Calculated properties

[BEEF-vdW] jeppeite (Ti6K2O13): unit cell volume (42 atoms) = 552.7 Å³
[r2SCAN+rVV10] Ca4Sb2Te in I-42d: unit cell volume (Z = 4) = 840.6 Å³
[PBEsol] Ga2InFe13 in Amm2: unit cell volume = 378.8 Å³, number of formula units Z = 2
[PBEsol] In3Al2P3Sb2 in Imm2: unit-cell volume = 532.6 Å³, number of formula units Z = 2
[HSE06] V3K2O8 fresnoite: cell volume = 426.7 Å³, number of formula units Z = 2
[HSE06] Al4NiCoRh2 in P4mm: volume of the conventional unit cell (8 atoms) = 100.1 Å³
[PBEsol] NiHf6Sb2 in P-62m: conventional cell volume = 180.2 Å³, number of formula units Z = 1
[r2SCAN+rVV10] AgSr2Si in R3m: unit cell volume (hexagonal axes) = 412.0 Å³, number of atoms in the cell = 12
[r2SCAN] cristobalite-type BAsO4: cell volume V (12 atoms) = 137.2 Å³
[PET-OMAD-S (machine-learned potential)] Ag2SrGeS2Se2 in P21212: volume of the unit cell (16 atoms) = 372.1 Å³, volume per atom = 23.26 Å³
[rVV10] PdNbTaS6 in Cm: conventional cell volume (Z = 2) = 360.0 Å³
[r2SCAN] Al3GaN4 in P3m1: unit cell volume (8 atoms) = 85.24 Å³, volume per atom = 10.65 Å³